1. La4O4SeS (C2/m, #12): DFT (PBE) theoretical density 5.93 g/cm^3, cohesive energy 6.63 eV per atom
2. Ca5Ni13Ga2 (P-3m1, #164): r2SCAN+rVV10 theoretical density 5.44 g/cm^3, energy above the convex hull of competing phases 70 meV per atom, cohesive energy 4.19 eV per atom, DOS at the Fermi level 0.71 per eV per atom
3. Y3Ag3Hg2 (P-62m, #189): DFT-LDA theoretical density 9.30 g/cm^3, DOS at the Fermi level 0.80 per eV per atom
4. Sr2Bi (I4/mmm): r2SCAN+rVV10 theoretical density 5.49 g/cm^3, energy above the convex hull of competing phases 25 meV per atom, cohesive energy 3.09 eV per atom, DOS at the Fermi level 0.29 per eV per atom; vs expt.: density 5.75 g/cm³ (La2Sb type, X-ray diffraction)